Computed values

Q: What does HSE06 give for Be$_{3}$Mn$_{4}$Ge$_{3}$O$_{12}$S (P$\bar{4}$3n, #218)?
A: The max abs(m) in Mn atomic spheres is 4.11 μ_B.

Task: estimate the HSE06 result for PbNiPuO$_{6}$ (P$\bar{3}$1c, #163).
Answer: max abs(m) in Pu atomic spheres 2.03 μ_B and max abs(m) in Ni atomic spheres 1.67 μ_B

Task: estimate the HSE06 result for CrTiBr$_{6}$ (C2/c, #15).
Answer: max abs(m) in Cr atomic spheres 2.92 μ_B and max abs(m) in Ti atomic spheres 0.86 μ_B

Task: estimate the HSE06 result for Co$_{2}$Mn$_{3}$Cr$_{3}$O$_{16}$ (Cm, #8).
Answer: max abs(m) in Mn atomic spheres 2.69 μ_B, max abs(m) in Cr atomic spheres 1.70 μ_B, max abs(m) in Co atomic spheres 0.84 μ_B and max abs(m) in O atomic spheres 0.23 μ_B